Simulation summary

Formula & Symmetry & Theory & Result \\
\hline
AlAgLaSi₂ & I4mm, no. 107 & DFT-PBEsol & unit cell volume 195.3 Å³; number of formula units Z 2; volume per atom 19.53 Å³ \\
Pd3B & C2/m & DFT (r2SCAN) & volume of the unit cell (Z = 4) 213.0 Å³ \\